Q: What does PBE0 give for HgTe [F-43m]?
A: The TO phonon at Γ is 99.9 cm⁻¹.
When HgTe (F-43m) is measured, the zone-centre TO phonon is 14.6 meV, or 118 cm⁻¹ (zincblende, 4 K).

Task: estimate the HSEsol result for olivine-type LiNiPO4 (remark: the highest polar mode's).
Answer: TO phonon at Γ 1173 cm⁻¹